Simulation summary

We ran r²SCAN+rVV10 with HSE06 band edges on a fluorine substitutional on sulfur (F(S)) in Sr3TeS2 (Immm) (in the growth environment that most promotes this defect) and found that its formation energy at the VBM for charge state +1 is -1.47 eV and its formation energy at the VBM for charge state 0 is 1.14 eV.